Computed values

Within DFT-r2SCAN, rhombohedral ScIn3Se6 [#146] is found to have a unit-cell volume (hexagonal axes) of 764.7 Å³ and a number of atoms in the cell of 30.
orthorhombic Pb5S2Se3 [#71] was studied in DFT-r2SCAN, where its unit cell volume equals 566.9 Å³, its number of formula units Z equals 2 and its volume per atom equals 28.34 Å³.
Within DFT-PBEsol, orthorhombic platinum manganese (MnPt) [#51] is found to have a volume of the conventional unit cell of 55.15 Å³ and a number of formula units Z of 2.
Within DFT-r2SCAN, orthorhombic LuPdGa [#62] is found to have a cell volume V (Z = 4) of 223.4 Å³ and a volume per atom of 18.62 Å³.
NiAl [P3m1] was studied in MACE-MPA-0 (machine-learned potential), where its cell volume V equals 76.84 Å³ and its number of formula units Z equals 3.
monoclinic NbSb4 [#15] was studied in DFT-HSE06, where its unit cell volume equals 552.0 Å³ and its number of atoms in the cell equals 20.
Within DFT-r2SCAN, hexagonal Li2Ti3Si3C [#193] is found to have a unit cell volume of 237.1 Å³ and a number of formula units Z of 2.
Within PBE+D3(BJ), trigonal SnPt2S6 [#162] is found to have a unit cell volume (9 atoms) of 181.7 Å³.
tetragonal HfMo4C5 [#87] was studied in DFT-r2SCAN, where its cell volume V equals 216.6 Å³ and its number of formula units Z equals 2.
tetragonal PdSeI [#131] was studied in optB86b-vdW, where its cell volume (12 atoms) equals 318.6 Å³.
tetragonal ordered In0.5Al0.5Se [#122] was studied in r2SCAN+rVV10, where its unit cell volume (16 atoms) equals 433.1 Å³.
rhombohedral Sr10As5ClBr4 [#166] was studied in DFT-PBEsol, where its conventional cell volume (hexagonal axes) equals 1900 Å³ and its number of formula units Z equals 3.